{"formula": "C16H22STi", "sg": "P-1", "xc": "r²SCAN+rVV10", "electrons per atom (filled shells, Ti 3d)": 2.4, "band centre from the valence band top (filled shells, Ti 3d) [eV]": -1.61, "electrons per atom (filled shells, C 2p)": 3.2, "electrons per atom (filled shells, H 1s)": 0.7, "band centre from the valence band top (filled shells, H 1s) [eV]": -5.57, "electrons per atom (filled shells, S 3p)": 4.4}